{"compound": "Mn", "space_group": "Im-3m", "method": "BLYP", "remark": "not the ground state", "conventional cell volume (2 atoms) [Å³]": 22.76}
{"compound": "Al2Cu3Ti", "space_group": "P4/mmm, no. 123", "method": "DFT-r2SCAN", "cell volume V (Z = 1) [Å³]": 79.97, "volume per atom [Å³]": 13.33}
{"compound": "CdBa2As2", "space_group": "P-4m2, no. 115", "method": "DFT-PBE", "conventional cell volume [Å³]": 165.1, "number of formula units Z": 1}
{"compound": "Heusler MnRu2Si", "method": "MACE-MPA-0 (a learned potential that was trained on PBE), at its own relaxed structure and not DFT's", "unit cell volume (Z = 4) [Å³]": 208.3}
{"compound": "TaHf2Ge6", "space_group": "C222, no. 21", "method": "DFT-HSE06", "conventional cell volume (Z = 2) [Å³]": 305.3}
{"compound": "TiZnCuKSe3S", "space_group": "Ama2, no. 40", "method": "DFT-r2SCAN", "volume of the conventional unit cell (Z = 4) [Å³]": 826.2}
{"compound": "Ag2RhV2S6", "space_group": "P-1", "method": "DFT-r2SCAN", "unit-cell volume [Å³]": 219.2, "number of formula units Z": 1}
{"compound": "WNiLi4O6", "space_group": "C2, no. 5", "method": "r2SCAN+U", "conventional cell volume (Z = 2) [Å³]": 214.6}